First-principles data

| formula | space group | functional | partial DOS of Au 5d states at EF per eV and Au atom | partial DOS of In 5s states at EF per eV and In atom | partial DOS of In 5p states at EF per eV and In atom |
|---|---|---|---|---|---|
| Mg5Au2In2 | Cmce | r²SCAN | 0.038 | 0.092 | 0.65 |